MgZnS2 (space group P-4m2, tetragonal) was studied in PBEsol, where its unit cell volume (8 atoms) equals 166.6 Å³ and its volume per atom equals 20.82 Å³. barite-type PbSO4 was studied in HSE06+D3 (remark: D3 may have made this false), where its unit cell volume (Z = 4) equals 326.9 Å³.